Calculated properties

GGA-PBEsol predicts that BeZn3S4 (R3m) (+0.8% uniaxial strain along [1-100]) has a lowest zone-centre optic mode frequency (negative when imaginary) of 58.93 1/cm, an average high-frequency dielectric constant of 5.892 and a direction-averaged n(0) of 2.427.
r²SCAN predicts that L12 Pt3Sn ((111)-plane biaxial strain: +0.5%) has a lowest zone-centre optic mode frequency (negative when imaginary) of 83.52 1/cm.
GGA-PBEsol predicts that CaMgO2 (Pmmn) (+0.8% biaxial strain in the (001) plane) has a lowest zone-centre optic mode frequency (negative when imaginary) of 89.73 1/cm, an average high-frequency dielectric constant of 3.677 and a direction-averaged n(0) of 1.917.
r²SCAN predicts that SrCu4As2 (R-3m) has a lowest zone-centre optic mode frequency (negative when imaginary) of 59.22 1/cm.
r²SCAN gives ZrTaZn4 (F-43m) a lowest zone-centre optic mode frequency (negative when imaginary) of 100.7 1/cm.
HSE06+D3(BJ) predicts that HfZrPtS6 (P3m1) has a lowest zone-centre optic mode frequency (negative when imaginary) of 29.34 1/cm.
r²SCAN predicts that Ir5Cd (P4/mmm) (at the lattice parameters of Pt5Cd) has a lowest zone-centre optic mode frequency (negative when imaginary) of 57.50 1/cm.
r2SCAN+rVV10 predicts that ScSnSbTe4 (R3m) has a lowest zone-centre optic mode frequency (negative when imaginary) of 33.53 1/cm.
HSE06 predicts that Ca2Au3Ga (Pmm2) has a lowest zone-centre optic mode frequency (negative when imaginary) of 44.62 1/cm.
GGA-PBEsol predicts that TiPtNiZn (I-4m2) (-2.25% uniaxial deformation along [100], cell otherwise fixed) has a lowest zone-centre optic mode frequency (negative when imaginary) of 151.2 1/cm.
PET-MAD-S 1.6 (machine-learned potential) gives Ga5Sb3Te3 (Pmm2) a lowest zone-centre optic mode frequency (negative when imaginary) of 35.55 1/cm.
r²SCAN predicts that ilmenite-type MgSiO3 has a lowest zone-centre optic mode frequency (negative when imaginary) of 293.2 1/cm, a mean phonon thermal conductivity κph at a temperature of 300 K of 25.70 W/m·K, a phonon thermal conductivity perpendicular to the c-axis at 300 K of 28.27 W/m·K, a c-axis κ_lat at 300 K of 20.56 W/m·K and an average lattice thermal conductivity of the isotopically pure crystal at 300 K of 26.21 W/m·K. In the lab, MgSiO3 (enstatite, Pbca) shows a thermal conductivity of 4.34 W/(m K) (293 K) and a thermal conductivity of 4.5 W/(m K) (298 K, average of literature measurements, mostly 20-35 C).
GGA-PBEsol gives Ba6Mn2N6O (R-3) a lowest zone-centre optic mode frequency (negative when imaginary) of 56.20 1/cm.
r²SCAN gives CsRbH2I4 (I422) a lowest zone-centre optic mode frequency (negative when imaginary) of 20.23 1/cm, an average high-frequency dielectric constant of 3.112, a direction-averaged n(0) of 1.764 and an extraordinary minus ordinary refractive index of -0.230.
PET-OMat-S (machine-learned potential) gives TiNi5P (P4/mmm) a lowest zone-centre optic mode frequency (negative when imaginary) of 149.8 1/cm.
GGA-PBEsol gives ZrRhNiGa (F-43m) a lowest zone-centre optic mode frequency (negative when imaginary) of 113.5 1/cm.
rVV10 predicts that Sb2Se2Te (R-3m) ([11-20], [0001] shear strain component = +4.5%) has a lowest zone-centre optic mode frequency (negative when imaginary) of 39.48 1/cm.
HSE06 predicts that Sn2Ge4SiC (Fmm2) has a lowest zone-centre optic mode frequency (negative when imaginary) of 83.42 1/cm.
HSE06+D3 predicts that HfSeH2 (R-3m) ((0001)-plane biaxial strain: -1%) has a lowest zone-centre optic mode frequency (negative when imaginary) of 46.50 1/cm.
r²SCAN gives ZnGe4O9 (C2) a lowest zone-centre optic mode frequency (negative when imaginary) of -80.71 1/cm, an average high-frequency dielectric constant of 3.579 and a direction-averaged n(0) of 1.892.
PET-MAD-S 1.6 (machine-learned potential) predicts that GaNbO4 (P2/c) has a lowest zone-centre optic mode frequency (negative when imaginary) of 136.4 1/cm, a mean phonon thermal conductivity κph at a temperature of 300 K of 7.923 W/m·K and an average lattice thermal conductivity of the isotopically pure crystal at 300 K of 7.943 W/m·K.
r²SCAN gives NaCuHgHfSSe3 (P1) a lowest zone-centre optic mode frequency (negative when imaginary) of 32.28 1/cm.
PET-OMAD-S (machine-learned potential) gives YGaH6 (R-3m) (+2% biaxial strain in (0001), no Poisson relaxation) a lowest zone-centre optic mode frequency (negative when imaginary) of -126.2 1/cm.
EAM (force field) gives Ti2AgAl3 (Cmmm) (remark: doubtful: it relaxed to a cell whose proportions differ from the given one's by over 8%) a lowest zone-centre optic mode frequency (negative when imaginary) of 98.78 1/cm.
PET-OMat-S+D3(BJ) (machine-learned potential) gives Mg2Cd2SSe3 (P3m1) a lowest zone-centre optic mode frequency (negative when imaginary) of 29.14 1/cm.
GGA-PBEsol gives MgLa2FeO6 (R-3) a lowest zone-centre optic mode frequency (negative when imaginary) of 51.29 1/cm.
GGA-PBEsol predicts that AlIn3AsSb3 (Pmm2) has a lowest zone-centre optic mode frequency (negative when imaginary) of 35.01 1/cm.
PET-MAD-S 1.6 (machine-learned potential) predicts that AuCu4 (I4/mmm) has a lowest zone-centre optic mode frequency (negative when imaginary) of 106.4 1/cm.
HSE06 gives CaScLi2Ga2 (P-3m1) (at the lattice parameters of CaScCu2Ga2) a lowest zone-centre optic mode frequency (negative when imaginary) of 112.3 1/cm.
HSE03 predicts that MgScTiCSn (Pmmm) (+2.25% uniaxial deformation along [010], cell otherwise fixed) has a lowest zone-centre optic mode frequency (negative when imaginary) of 119.7 1/cm.
GGA-PBEsol gives Mg6TiO8 (Fm-3m) (+2% uniaxial deformation along [001], cell otherwise fixed) a lowest zone-centre optic mode frequency (negative when imaginary) of 175.3 1/cm.
GGA-PBEsol predicts that Sn2Ge3C (P3m1) ((10-10)-plane biaxial strain: +2.4%) has a lowest zone-centre optic mode frequency (negative when imaginary) of 44.49 1/cm.